Simulation summary

With r2SCAN, we obtain for amorphous Zr₀.₈₄Al₀.₁₆O₁.₉₂ (remark: a learned potential made the glass) a static dielectric constant of 20.480. Calculations on amorphous Si54Al46 oxynitride with 45% N with r2SCAN (remark: a learned potential made the glass) yield a static dielectric constant of 8.72. With r2SCAN, we obtain for amorphous Si62Ca38 oxynitride with 43% N (remark: a learned potential made the glass) a static dielectric constant of 9.553. Calculations on amorphous Si₀.₅Ca₀.₂₉B₀.₂₁O₁.₆₀₅ with r2SCAN (remark: a learned potential made the glass) yield a static dielectric constant of 6.25.